Simulation summary

* YAgMgF₆ (space group P4₂nm, no. 102): r²SCAN frequency of the strongest Raman-active phonon 214 cm^-1, strongest Raman peak area as % of total spectral area 19, Raman scattering efficiency S of the strongest mode 4.4 ×10⁻⁹ per cm per sr, sum of the scattering efficiencies of all Raman lines 23 ×10⁻⁹ per cm per sr, directionally averaged high-frequency permittivity 2.26
* TlPbMnCl₅ (space group C2/c, no. 15): r2SCAN+U+rVV10 splitting between the top valence band and the next same-spin band 0.08 eV
* Li₆NBr₃ (space group Fm3̄m, no. 225): r²SCAN distance to the convex hull 60 meV atom⁻¹, atomization energy per atom 3.01 eV per atom, density ρ 2.73 g/cm^3
* YAgGa₂ (space group Cmcm, no. 63): r²SCAN Y 4d partial density of states at the Fermi level per eV per Y atom 0.66, Ag 4d partial density of states at the Fermi level per eV per Ag atom 0.083, Ga 4s partial density of states at the Fermi level per eV per Ga atom 0.045, Ga 4p partial density of states at the Fermi level per eV per Ga atom 0.26
* Ta₂RuRh (space group I4/mmm, no. 139): r²SCAN mean imaginary part of the interband dielectric function from 800 to 2500 nm 14
* Cs₃In₂Cl₉ (space group R3̄c, no. 167): r2SCAN+rVV10 distance to the convex hull 0.0 meV atom⁻¹, atomization energy per atom 3.33 eV per atom, density ρ 3.79 g/cm^3
* Ti₄NbAl₃ (space group P4/mmm, no. 123): r²SCAN resistivity–mean free path product along the worst axis 56.5 ×10⁻¹⁶ Ω m²
* Pt₅₀SnBi (space group R3̄, no. 148): r²SCAN density ρ 20.73 g/cm^3, energy above the convex hull of competing phases 21 meV atom⁻¹, atomization energy per atom 5.59 eV per atom, N(EF) 1.64 per eV per atom
* C5H6NO7V3 (space group P21): r2SCAN+rVV10 stiffness matrix element C44 13.2 GPa, stiffness matrix element C55 6.4 GPa, stiffness matrix element C66 21.5 GPa, stiffness matrix element C15 -5.7 GPa, stiffness matrix element C25 -6.2 GPa, stiffness matrix element C35 -7.9 GPa
* InP/Al₀.₂₅In₀.₇₅P on a (001) InP substrate: HSE06 + spin-orbit coupling conduction band discontinuity ΔEc (positive if higher in the second layer) 0.330 eV, valence band discontinuity ΔEv (positive if higher in the first layer) 0.044 eV, computed band gap Eg of the first layer 1.384 eV, computed band gap Eg of the second layer 1.759 eV
* Fe2P-type BaCl₂: r2SCAN+rVV10 average net Bader charge per Ba atom 1.61 e, average net Bader charge per Cl atom -0.81 e
* Sr₄Mn₃O₈Cl₂ (space group I4/mmm, no. 139): r2SCAN+U EFG tensor eigenvalue Vzz for Cl 0.37 ×10²¹ V/m², asymmetry parameter of the electric field gradient at Cl 0.00, absolute value of the nuclear quadrupole coupling constant of chlorine 0.727 MHz, highest pure quadrupole resonance frequency of chlorine 0.363 MHz
* Cu/InGaAs₂ (001) metal-semiconductor junction: r2SCAN with HSE06 band edges (remark: this method failed a lab check: a barrier's change between two contacts on one III–V crystal; this method failed a lab check: a barrier's change between two nitrides or other such compounds on Si or Ge) n-SBH 0.06 eV, p-SBH 0.46 eV
* SmCuS₂ (space group P2₁/c, no. 14): r²SCAN stiffness matrix element C11 116 GPa, stiffness matrix element C12 58.7 GPa, stiffness matrix element C13 57.9 GPa, stiffness matrix element C22 172 GPa, stiffness matrix element C23 55.0 GPa, stiffness matrix element C33 135 GPa
* RhAu₂In₂Bi₂ (space group C2/m, no. 12): r²SCAN avg. Bader vol. (Rh) 20.0 Å3, avg. Bader vol. (Au) 25.3 Å3, avg. Bader vol. (In) 20.4 Å3, avg. Bader vol. (Bi) 28.1 Å3
* BaMg₂P₂ (space group P3̄m1, no. 164), absolute temperature 600 K: r2SCAN+rVV10 grain-interior phonon thermal conductivity parallel to a at 100 nm grain size 2.7 W m-1 K-1, single-grain lattice thermal conductivity κl (b axis, 100 nm grain) 2.7 W m-1 K-1, κL ∥ c (within one 100 nm grain) 1.5 W m-1 K-1
* Pt6Cu3Al (space group P21/m): r²SCAN EFG tensor eigenvalue Vzz for Al -1.04 ×10²¹ V/m², asymmetry parameter of the electric field gradient at Al 0.51, absolute value of the nuclear quadrupole coupling constant of aluminum 3.70 MHz, highest pure quadrupole resonance frequency of aluminum 1.06 MHz
* MgBeSe2 (space group I-42d), start: r²SCAN: GW (G0W0 from r2SCAN) computed band gap 4.54 eV
* FePt₃Ni₁₂ (space group P4/mmm, no. 123), under 4 GPa: r²SCAN density of electronic states g(E) within roughly 0.4 eV on either side of the Fermi level 1.009 states/eV per atom, spin polarization around the Fermi energy -67.98 %, largest local spin magnetic moment μ_spin 3.117 μB
* La₂InBi (space group Cmcm, no. 63): r2SCAN+rVV10 absolute value of the nuclear quadrupole coupling constant of bismuth 76.5 MHz, highest pure quadrupole resonance frequency of bismuth 12.7 MHz
* BaCoRhAs₂ (space group I4̄m2, no. 119): r²SCAN average net Bader charge per Ba atom 1.32 e, average net Bader charge per Co atom 0.25 e, average net Bader charge per Rh atom -0.38 e, average net Bader charge per As atom -0.60 e
* Sn3GeO8 (space group Immm), interstitial O: HSE transition level ε(1+/0) measured from the VBM 0.82 eV, transition level ε(1+/0) measured down from the CBM 2.08 eV
* CaAgBi (space group P6₃mc, no. 186): r2SCAN + spin-orbit coupling (remark: The undoped crystal's own electrons and holes change the coefficient by 10 μV/K or more up to 10²⁰ per cm³ at 300 K, up to 10²⁰ at 600 K and up to 10²⁰ at 900 K, and the second set's often at heavier doping and lower temperature too. Those values, of which some even have their sign reversed, hang on the overlap, and on giving electrons and holes the same relaxation time. r2SCAN can close a real gap. HSE06 gives these bands no gap) intrinsic a-axis conductivity per unit relaxation time (σa/τ) at room temperature 14 ×10¹⁸ per Ω m s, intrinsic a-axis conductivity per unit relaxation time (σa/τ) at T = 600 K 17 ×10¹⁸ per Ω m s, intrinsic a-axis conductivity per unit relaxation time (σa/τ) at T = 900 K 21 ×10¹⁸ per Ω m s, relaxation-time-normalized electrical conductivity of the undoped crystal parallel to the c axis at room temperature 8.4 ×10¹⁸ per Ω m s, relaxation-time-normalized electrical conductivity of the undoped crystal parallel to the c axis at 600 K 9.8 ×10¹⁸ per Ω m s, relaxation-time-normalized electrical conductivity of the undoped crystal parallel to the c axis at 900 K 12 ×10¹⁸ per Ω m s
* Ca3NiSi3 (space group C2/m): r²SCAN Drude plasma frequency 3.07 eV, Fermi-surface rms average of vF 4.27 ×10⁵ m/s, ρ0 × λ 23.8 ×10⁻¹⁶ Ω m², ωp,min 1.99 eV, maximum plasma frequency 4.04 eV, ρλ product along the best axis 14.3 ×10⁻¹⁶ Ω m²